HfNi7 (space group P-6m2), +2.4% shear strain between [1-100] and [0001]
functional: vdW-DF2
magnetic moment: 0.09 μB per atom

Br3 Cr1 Rb1 (space group P1̄, #2)
functional: r²SCAN+U+rVV10
magnetic moment: 0.00 μB per atom

C₁₂H₁₀N₂NiO₄ (space group C2/c, #15)
functional: r²SCAN+rVV10
magnetic moment: 0.00 μB per atom

Al3 Fe2 (space group P3̄m1, #164)
functional: LDA
remark: not the ground state
magnetic moment: 0.41 μB per atom